Calculated properties

2H-SiGe, +1.2% (0001) biaxial strain / GW (G0W0@PBE) / theoretical band gap: 0.69 eV [experiment: Si0.5Ge0.5 (alloy, amorphous): optical gap = 1.43 eV (film, hydrogenated a-Si,Ge:H, about 50 at.% Ge, magnetron sputtered, Tauc plot)]